## Ba3Al2Te6 (C2/c)
HSE06 results
theoretical bandgap energy: 2.49 eV

## Al₂GeO₅ (Pnnm)
HSE06 results
theoretical bandgap energy: 5.74 eV

## Li₂BeBr₄ (I4̄2m)
r2SCAN+rVV10 results
theoretical bandgap energy: 5.65 eV

## Cs3MnCl5 (I4/mcm)
LDA results
theoretical bandgap energy: 2.42 eV

## Hf₂Sn (I4/mmm)
HSE06 results
theoretical bandgap energy: 0.00 eV

## TlYbZnCl₇ (P1̄)
r2SCAN results
theoretical bandgap energy: 0.26 eV

## KBaOH (P4/nmm)
HSE06 results
theoretical bandgap energy: 2.12 eV

## Ba₇BiSe₅ (Cmcm)
HSE06 results
theoretical bandgap energy: 0.08 eV

## TlIn₂UI₆ (R3)
HSE06 results
theoretical bandgap energy: 2.68 eV

## Tb₄Ni₁₁In₂₀ (C2/m)
r2SCAN results
remark: 4f levels left out
theoretical bandgap energy: 0.00 eV

## SrPbTeO₆ (P312)
HSE06 results
theoretical bandgap energy: 3.36 eV

## Ce3Th3O11 (Pm)
HSE06 results
theoretical bandgap energy: 0.26 eV

## Au₂InAsSe₄ (P1)
r2SCAN+rVV10 results
theoretical bandgap energy: 0.96 eV

## Sr3H5F (Cmcm)
HSE06 results
theoretical bandgap energy: 2.46 eV

## La₄NiZn (F4̄3m)
r2SCAN results
theoretical bandgap energy: 0.00 eV

## AgCuAl₂Te₄ (I4̄)
r2SCAN+rVV10 results
theoretical bandgap energy: 1.59 eV

## Y₃NbO₇ (Cmcm)
HSE06 results
theoretical bandgap energy: 4.46 eV

## Pb3Zn2S2Te3 (Cm), (010) surface, 6.1 Å film
HISS+SOC results
theoretical bandgap energy: 0.74 eV

## YRh₂AlGa (Fmm2)
rSCAN results
theoretical bandgap energy: 0.00 eV

## LiCaAlH₆ (P3̄1c)
HSE06 results
theoretical bandgap energy: 3.91 eV

## Ca₂SCl₂ (R3̄m)
r2SCAN+D3(BJ) results
theoretical bandgap energy: 4.15 eV

## Co2Pd2Ni (I4mm)
HSE06 results
theoretical bandgap energy: 0.00 eV

## Be₂Al₂Si₂P₅N (P1)
HSE06 results
theoretical bandgap energy: 1.70 eV

## Ba2HfO4 (I4/mmm)
an optimally tuned hybrid with spin-orbit coupling results
theoretical bandgap energy: 5.51 eV